DFT results

MACE-MPA-0+D3(BJ) (machine-learned potential) run on ZrGeO₄ (I4̄m2) finished: unit cell volume = 153.3 Å³, number of formula units Z = 2
r2SCAN run on ScPtC₂ (P4/nmm) finished: unit cell volume (8 atoms) = 98.72 Å³